Calculated properties

Compound & Theory & Remark & Result \\
\hline
Zn0.4375Mg0.5625S0.0625Se0.9375/GaAs heterojunction, coherently strained to (110)-oriented GaAs & HSE06 + spin-orbit coupling & this method failed a lab check: barrier for electrons & conduction band offset ΔE_c (positive if lower in Zn0.4375Mg0.5625S0.0625Se0.9375) -0.227 eV \\
In0.75Ga0.25As/In0.0625Al0.9375As heterojunction, coherently strained to (001)-oriented InP & HSE06 + spin-orbit coupling & - & conduction band offset ΔE_c (positive if lower in In0.75Ga0.25As) 0.793 eV; valence band offset ΔE_v (positive if lower in In0.0625Al0.9375As) 0.418 eV; computed energy gap of In0.75Ga0.25As 0.448 eV; computed energy gap of In0.0625Al0.9375As 1.66 eV \\